First-principles data

| Compound | Symmetry | Case | Functional | Remark | Result |
|---|---|---|---|---|---|
| NbN | No. 225 | isolated Au solute atom | r2SCAN | it replaces N | heat of solution ΔH_sol at the solubility limit 4.31 eV; volume change 17.4 Å³ per solute atom |
| HfGe2 | Cmcm | dilute As solute | r2SCAN | it replaces Ge | heat of solution ΔH_sol at the solubility limit 0.90 eV; volume change 2.1 Å³ per solute atom |
| Zr3Al3C5 | No. 194 | isolated V solute atom | r2SCAN | it replaces Al | heat of solution ΔH_sol at the solubility limit 1.16 eV; volume change 0.6 Å³ per solute atom |
| Ti3Te4 | No. 12 | isolated Sn solute atom | r2SCAN+rVV10 | it replaces Te | heat of solution ΔH_sol at the solubility limit 0.78 eV; volume change -4.9 Å³ per solute atom |
| orthorhombic Cu2GeSe3 | Imm2 | dilute Ga solute | r2SCAN | it replaces Ge | heat of solution ΔH_sol at the solubility limit 0.00 eV; volume change -2.7 Å³ per solute atom |
| Ti5MoN6 | No. 12 | isolated Si solute atom | r2SCAN | it replaces Ti | heat of solution ΔH_sol at the solubility limit 2.29 eV; volume change -3.2 Å³ per solute atom |
| CrB-type VB | No. 63 | isolated Co solute atom | r2SCAN | it replaces V | heat of solution ΔH_sol at the solubility limit 1.01 eV; volume change -1.3 Å³ per solute atom; impurity moment μ_imp 1.5 μ_B |
| W2C | No. 162 | dilute Sr dopant on a W site | r2SCAN | - | heat of solution ΔH_sol at the solubility limit 3.54 eV; volume change 11.2 Å³ per solute atom |
| full-Heusler Co2FeAl | - | isolated Ru solute atom | r2SCAN | it replaces Co | heat of solution ΔH_sol at the solubility limit 0.45 eV; volume change 4.3 Å³ per solute atom; impurity moment μ_imp 0.2 μ_B |
| Heusler Co2FeGe | Fm-3m | dilute As solute | r2SCAN | it replaces Ge | heat of solution ΔH_sol at the solubility limit 0.61 eV; volume change 1.7 Å³ per solute atom |
| SrRuO3 | No. 167 | isolated Ni solute atom | r2SCAN | it replaces Ru | heat of solution ΔH_sol at the solubility limit -0.06 eV; volume change -1.1 Å³ per solute atom; impurity moment μ_imp 1.7 μ_B |
| Ti3B4 | No. 71 | isolated Cu solute atom | r2SCAN | it replaces B | heat of solution ΔH_sol at the solubility limit 2.07 eV; volume change 9.0 Å³ per solute atom |
| rock-salt TaC | Fm-3m | dilute Co solute | r2SCAN | it replaces Ta | heat of solution ΔH_sol at the solubility limit 1.62 eV; volume change -1.6 Å³ per solute atom; impurity moment μ_imp 2.0 μ_B |
| MoP | P-6m2 | dilute As solute | r2SCAN | it replaces P | heat of solution ΔH_sol at the solubility limit 0.20 eV; volume change 3.5 Å³ per solute atom |
| delta-TaN | - | isolated Rh solute atom | r2SCAN | it replaces Ta | heat of solution ΔH_sol at the solubility limit 2.61 eV; volume change 4.8 Å³ per solute atom; impurity moment μ_imp 1.4 μ_B |
| FeB-type ZrSi | - | isolated Sb solute atom | r2SCAN | it replaces Si | heat of solution ΔH_sol at the solubility limit 1.23 eV; volume change 10.3 Å³ per solute atom |
| Sr2Cu2O5 | No. 55 | isolated Rh solute atom | r2SCAN | it replaces Cu | heat of solution ΔH_sol at the solubility limit 0.25 eV; volume change 7.9 Å³ per solute atom; impurity moment μ_imp 1.0 μ_B |
| TiS | No. 187 | isolated Cu solute atom | r2SCAN | it replaces Ti | heat of solution ΔH_sol at the solubility limit 2.03 eV; volume change 2.8 Å³ per solute atom; binding energy Eb of the most strongly bound adjacent solute–vacancy pair 0.52 eV |
| TiAl3 | No. 139 | isolated Zn solute atom | r2SCAN | it replaces Al | heat of solution ΔH_sol at the solubility limit 0.06 eV; volume change -1.7 Å³ per solute atom |
| V2AlC MAX phase | - | isolated Cr solute atom | r2SCAN | it replaces V | heat of solution ΔH_sol at the solubility limit 0.44 eV; volume change -1.0 Å³ per solute atom; impurity moment μ_imp 1.5 μ_B |
| ScB12 | No. 225 | isolated Te solute atom | r2SCAN | it replaces Sc | heat of solution ΔH_sol at the solubility limit 5.94 eV; volume change 6.8 Å³ per solute atom |
| Pd3B | No. 62 | isolated Cu solute atom | r2SCAN | it replaces Pd | heat of solution ΔH_sol at the solubility limit 0.24 eV; volume change -2.8 Å³ per solute atom |
| tetragonal Fe2B | - | dilute vanadium dopant on a Fe site | r2SCAN | - | heat of solution ΔH_sol at the solubility limit 1.02 eV; volume change 1.0 Å³ per solute atom; impurity moment μ_imp -0.5 μ_B |
| LuNi4B | No. 191 | isolated Te solute atom | r2SCAN | it replaces Ni | heat of solution ΔH_sol at the solubility limit 1.50 eV; volume change 11.9 Å³ per solute atom |
| velikite (Cu2HgSnS4) | - | isolated Co solute atom | r2SCAN | it replaces Hg | heat of solution ΔH_sol at the solubility limit 0.18 eV; volume change -15.6 Å³ per solute atom; impurity moment μ_imp 2.3 μ_B |
| Hf5C4N | Immm | dilute Ge solute | r2SCAN | it replaces C | heat of solution ΔH_sol at the solubility limit 3.07 eV; volume change 13.2 Å³ per solute atom |